DFT results

[r2SCAN] ZrMnSr₂S₅ (Cmc2₁), T = 600 K: κL = 0.82 W/m·K, isotopically pure κph = 0.82 W/m·K, lattice thermal conductivity at a crystallite size of 100 nm = 0.74 W/m·K, phonon thermal diffusivity Dph = 0.47 mm²/s, isochoric heat capacity Cv = 1.74 MJ/(m³ K), mode-heat-capacity-weighted average anharmonic linewidth as a percentage of frequency = 7.5